First-principles data

Task: estimate the r2SCAN result for a random mixed crystal of AgAl(S1−xSex)2 (x = 0.75) (I-42d, No. 122).
Answer: formation energy -0.8 eV per atom

Q: What does WC give for YTlSSe (P-6m2)?
A: The formation energy is -1.4 eV per atom.

Task: estimate the PBEsol result for orthorhombic In4NP2Sb (Pmm2, No. 25).
Answer: formation energy 0.0 eV per atom

Q: What does PBEsol give for cubic RbCaIrH6 (F-43m, No. 216)?
A: The formation energy is -0.5 eV per atom.

Q: What does r2SCAN give for rhombohedral AgTi4S8 (R-3m, No. 166)?
A: The formation energy is -1.4 eV per atom.

Q: What does r2SCAN give for tetragonal La4InSbS9 (P41212, No. 92)?
A: The formation energy is -1.9 eV per atom.

Task: estimate the r2SCAN result for Ca(IO3)2·H2O (P21/c).
Answer: formation energy -1.1 eV per atom
Experimentally, it has a formation enthalpy of -309.1 kcal/mol for Ca(IO3)2(H2O)1 (298 K).

Task: estimate the r2SCAN result for monoclinic NaLa2TaO6 (P21/c, No. 14).
Answer: formation energy -3.4 eV per atom

Task: estimate the r2SCAN+D4 result for Nd3Ga3Ge2O10S3 (P-62c).
Answer: formation energy -2.4 eV per atom

Q: What does r2SCAN-L give for tetragonal Li2MgH4 (I4/mmm, No. 139)?
A: The formation energy is -0.3 eV per atom.

Task: estimate the PET-OMat-S (machine-learned potential) result for tetragonal Y3TiRu4 (P4/mmm, No. 123).
Answer: formation energy -0.3 eV per atom

Q: What does r2SCAN give for tetragonal ScMnPt2 (I4/mmm, No. 139)?
A: The formation energy is -1.0 eV per atom.

Q: What does optB86b-vdW give for tetragonal Y3Ge2 (P4/mbm, No. 127)?
A: The formation energy is -0.9 eV per atom.

Task: estimate the WC result for Zr2CrZn3 (R-3m) (remark: doubtful: it includes the strain energy of another functional's geometry).
Answer: formation energy -0.2 eV per atom

Task: estimate the r2SCAN+rVV10 result for monoclinic NaHg2F6 (C2/m, No. 12).
Answer: formation energy -1.7 eV per atom

Q: What does MS2 give for tetragonal Ga3NAs2 (I-4m2, No. 119) (remark: doubtful: it includes the strain energy of another functional's geometry)?
A: The formation energy is -0.1 eV per atom.

Q: What does r2SCAN+rVV10 give for tetragonal Cs2PdICl6 (I4/mmm, No. 139)?
A: The formation energy is -1.3 eV per atom.

Q: What does MACE-MPA-0 (machine-learned potential) give for MgIrRuCoC (Pmmm) (3 + 3 superlattice)?
A: The formation energy is -0.1 eV per atom.

Task: estimate the HSE06 result for Hf2ZrTaN4 (P3m1) (remark: doubtful: it includes the strain energy of another functional's geometry).
Answer: formation energy -1.6 eV per atom

Task: estimate the r2SCAN result for Nb6RuZn (P4/mmm).
Answer: formation energy -0.1 eV per atom

Q: What does r2SCAN+D3(BJ) give for Ti3S4Te2 (C2/m)?
A: The formation energy is -1.3 eV per atom.

Q: What does r2SCAN give for tetragonal ordered In0.5Al0.5Se (I4/mcm, No. 140)?
A: The formation energy is -0.8 eV per atom.

Q: What does SevenNet-l3i5 (machine-learned potential) give for MgAgAs-type YbPdSb?
A: The formation energy is -0.9 eV per atom.

Task: estimate the r2SCAN result for YAg2Sn2 (P4/nmm).
Answer: formation energy -0.3 eV per atom